Compound & Space group & Method & Remark & Result \\
\hline
Ag₂Cu₂TiS₄ (silver copper titanium sulfide) & I4̄2m & r2SCAN+SOC & - & a-axis Seebeck coefficient αa (undoped, T = 900 K) 129 μV K⁻¹; thermopower S (undoped, c direction, 900 K) 311 μV K⁻¹ \\
CuPtAsS₂ & Cmc2₁ & r2SCAN+SOC & The undoped crystal's own electrons and holes change the coefficient by 10 μV/K or more up to 10²⁰ per cm³ at 300 K, up to 10²⁰ at 600 K and up to 10²¹ at 900 K, and the second set's often at heavier doping and lower temperature too. Those values, of which some even have their sign reversed, hang on the overlap, and on giving electrons and holes the same relaxation time. r2SCAN can close a real gap. HSE06 gives these bands a gap of 0.43 eV & undoped Seebeck coefficient at 300 K -29 μV K⁻¹; undoped Seebeck coefficient at 600 K -41 μV K⁻¹; undoped Seebeck coefficient at 900 K -42 μV K⁻¹ \\
Sb₂SeS₂ & Pnma & HSE06+SOC & - & undoped Seebeck coefficient at 600 K 40 μV K⁻¹; undoped Seebeck coefficient at 900 K -47 μV K⁻¹ \\
ordered RuAs₁.₅P₀.₅ & Pm & HSE06+SOC & - & undoped Seebeck coefficient at 600 K 306 μV K⁻¹; undoped Seebeck coefficient at 900 K 174 μV K⁻¹ \\
antiperovskite Sr3SnO & Pm-3m & HSE06+SOC & - & undoped Seebeck coefficient at 300 K -9 μV K⁻¹; undoped Seebeck coefficient at 600 K -4 μV K⁻¹; undoped Seebeck coefficient at 900 K 3 μV K⁻¹ \\
AgAlTeSe & Cc & r2SCAN+SOC & - & intrinsic Seebeck coefficient along the direction of highest electrical conductivity at 900 K -683 μV K⁻¹; Seebeck coefficient α without doping (second most conductive axis, T = 900 K) -722 μV K⁻¹; zero-doping Seebeck coefficient at 900 K in the third most conductive principal direction -748 μV K⁻¹ \\
Ag2Sc2TiS6 & P-31m & HSE06+SOC & - & undoped Seebeck coefficient at 600 K 348 μV K⁻¹; undoped Seebeck coefficient at 900 K 315 μV K⁻¹ \\
LaAg₃Se₃ (lanthanum silver selenide) & R3̄ & HSE06+SOC & - & undoped Seebeck coefficient at 900 K -641 μV K⁻¹ \\
Ca₄Cu₃Zn₂P₅ (calcium copper zinc phosphide) & P6₃/mmc & HSE06+SOC & - & undoped Seebeck coefficient at 300 K 493 μV K⁻¹; undoped Seebeck coefficient at 600 K 256 μV K⁻¹; undoped Seebeck coefficient at 900 K 170 μV K⁻¹ \\
wurtz-stannite Cu₂HgSiS₄ & - & HSE06+SOC & - & undoped Seebeck coefficient at 900 K -618 μV K⁻¹ \\
HgInPSe & R3m & r2SCAN+SOC & The undoped crystal's own electrons and holes change the coefficient by 10 μV/K or more up to 10¹⁸ per cm³ at 300 K, up to 10¹⁹ at 600 K and up to 10¹⁹ at 900 K, and the second set's often at heavier doping and lower temperature too. Those values, of which some even have their sign reversed, hang on the gap, and on giving electrons and holes the same relaxation time. r2SCAN usually makes a gap too narrow. HSE06 gives these bands a gap of 0.55 eV & undoped Seebeck coefficient at 300 K -266 μV K⁻¹; undoped Seebeck coefficient at 600 K -144 μV K⁻¹; undoped Seebeck coefficient at 900 K -104 μV K⁻¹ \\
pyrite-type RuS₂ & Pa3̄ & r2SCAN+SOC & The undoped crystal's own electrons and holes change the coefficient by 10 μV/K or more up to 10¹⁸ per cm³ at 600 K and up to 10¹⁹ at 900 K, and the second set's often at heavier doping and lower temperature too. Those values, of which some even have their sign reversed, hang on the gap, and on giving electrons and holes the same relaxation time. r2SCAN usually makes a gap too narrow. HSE06 gives these bands a gap of 1.72 eV & undoped Seebeck coefficient at 600 K -540 μV K⁻¹; undoped Seebeck coefficient at 900 K -360 μV K⁻¹ \\
CaCu2O2 & I41/amd & r2SCAN+SOC & - & undoped Seebeck coefficient at 900 K -855 μV K⁻¹ \\
HgBeTe2 & I-42d & r2SCAN+SOC & - & undoped Seebeck coefficient at 600 K -176 μV K⁻¹; undoped Seebeck coefficient at 900 K -139 μV K⁻¹ \\
Cu2HgSnTeS3 & Cm & r2SCAN+SOC & The undoped crystal's own electrons and holes change the coefficient by 10 μV/K or more up to 10¹⁹ per cm³ at 300 K, up to 10²⁰ at 600 K and up to 10²⁰ at 900 K, and the second set's often at heavier doping and lower temperature too. Those values, of which some even have their sign reversed, hang on the gap, and on giving electrons and holes the same relaxation time. r2SCAN usually makes a gap too narrow. HSE06 gives these bands a gap of 0.51 eV & intrinsic Seebeck coefficient along the direction of highest electrical conductivity at 300 K -5 μV K⁻¹; intrinsic Seebeck coefficient along the direction of highest electrical conductivity at 600 K -11 μV K⁻¹; intrinsic Seebeck coefficient along the direction of highest electrical conductivity at 900 K -17 μV K⁻¹; Seebeck coefficient α without doping (second most conductive axis, T = 300 K) -77 μV K⁻¹; Seebeck coefficient α without doping (second most conductive axis, T = 600 K) -85 μV K⁻¹; Seebeck coefficient α without doping (second most conductive axis, T = 900 K) -90 μV K⁻¹ \\
BeZnSi₂As₄ & I4̄ & r2SCAN+SOC & - & undoped Seebeck coefficient at 900 K -68 μV K⁻¹ \\
Sr3GeO & Imma & r2SCAN+SOC & The undoped crystal's own electrons and holes change the coefficient by 10 μV/K or more up to 10¹⁸ per cm³ at 600 K and up to 10¹⁹ at 900 K, and the second set's often at heavier doping and lower temperature too. Those values hang on the gap, and on giving electrons and holes the same relaxation time. r2SCAN usually makes a gap too narrow. HSE06 gives these bands a gap of 0.56 eV & a-axis Seebeck coefficient αa (undoped, T = 300 K) -24 μV K⁻¹; a-axis Seebeck coefficient αa (undoped, T = 600 K) -44 μV K⁻¹; a-axis Seebeck coefficient αa (undoped, T = 900 K) -36 μV K⁻¹; thermopower S (undoped, b direction, 300 K) -146 μV K⁻¹; thermopower S (undoped, b direction, 600 K) 20 μV K⁻¹; thermopower S (undoped, b direction, 900 K) 41 μV K⁻¹ \\
ordered Cd₀.₅Zn₀.₅GeAs₂ & I4̄ & r2SCAN+SOC & The undoped crystal's own electrons and holes change the coefficient by 10 μV/K or more up to 10¹⁹ per cm³ at 600 K and up to 10¹⁹ at 900 K, and the second set's often at heavier doping and lower temperature too. Those values, of which some even have their sign reversed, hang on the gap, and on giving electrons and holes the same relaxation time. r2SCAN usually makes a gap too narrow. HSE06 gives these bands a gap of 0.69 eV & undoped Seebeck coefficient at 300 K -344 μV K⁻¹; undoped Seebeck coefficient at 600 K -169 μV K⁻¹; undoped Seebeck coefficient at 900 K -116 μV K⁻¹ \\
NbO₂I & Pnma & HSE06+SOC & - & thermopower S (undoped, b direction, 900 K) -465 μV K⁻¹ \\
La₂N₂Se & C2/c & r2SCAN+SOC & The undoped crystal's own electrons and holes change the coefficient by 10 μV/K or more up to 10¹⁹ per cm³ at 900 K, and the second set's often at heavier doping and lower temperature too. Those values hang on the gap, and on giving electrons and holes the same relaxation time. r2SCAN usually makes a gap too narrow. HSE06 gives these bands a gap of 1.28 eV & undoped Seebeck coefficient at 600 K 21 μV K⁻¹; undoped Seebeck coefficient at 900 K 74 μV K⁻¹ \\
Bi₂O₂Se & C2/c & HSE06+SOC & - & intrinsic Seebeck coefficient along the direction of highest electrical conductivity at 900 K -496 μV K⁻¹; Seebeck coefficient α without doping (second most conductive axis, T = 900 K) -573 μV K⁻¹; zero-doping Seebeck coefficient at 900 K in the third most conductive principal direction -501 μV K⁻¹ \\
BaBi₂Se₄ (barium bismuth selenide) & Cmcm & HSE06+SOC & - & a-axis Seebeck coefficient αa (undoped, T = 300 K) -430 μV K⁻¹; a-axis Seebeck coefficient αa (undoped, T = 600 K) -279 μV K⁻¹; a-axis Seebeck coefficient αa (undoped, T = 900 K) -223 μV K⁻¹; thermopower S (undoped, b direction, 300 K) -398 μV K⁻¹; thermopower S (undoped, b direction, 600 K) -227 μV K⁻¹; thermopower S (undoped, b direction, 900 K) -156 μV K⁻¹ \\
SmRh₃C (samarium rhodium carbide) & Pm3̄m & r2SCAN+SOC & The undoped crystal's own electrons and holes change the coefficient by 10 μV/K or more up to 10²⁰ per cm³ at 300 K, up to 10²¹ at 600 K and up to 10²¹ at 900 K, and the second set's often at heavier doping and lower temperature too. Those values, of which some even have their sign reversed, hang on the overlap, and on giving electrons and holes the same relaxation time. r2SCAN can close a real gap. In the DFT code and without spin-orbit coupling, HSE06 gives these bands no gap & undoped Seebeck coefficient at 300 K -8 μV K⁻¹; undoped Seebeck coefficient at 600 K -12 μV K⁻¹; undoped Seebeck coefficient at 900 K -12 μV K⁻¹ \\
Sr₂ZnSbN & P2₁/m & r2SCAN+SOC & The undoped crystal's own electrons and holes change the coefficient by 10 μV/K or more up to 10¹⁹ per cm³ at 900 K, and the second set's often at heavier doping and lower temperature too. Those values hang on the gap, and on giving electrons and holes the same relaxation time. r2SCAN usually makes a gap too narrow. HSE06 gives these bands a gap of 1.00 eV & intrinsic Seebeck coefficient along the direction of highest electrical conductivity at 600 K 475 μV K⁻¹; intrinsic Seebeck coefficient along the direction of highest electrical conductivity at 900 K 344 μV K⁻¹; Seebeck coefficient α without doping (second most conductive axis, T = 600 K) -241 μV K⁻¹; Seebeck coefficient α without doping (second most conductive axis, T = 900 K) -166 μV K⁻¹; zero-doping Seebeck coefficient at 600 K in the third most conductive principal direction 28 μV K⁻¹; zero-doping Seebeck coefficient at 900 K in the third most conductive principal direction -26 μV K⁻¹ \\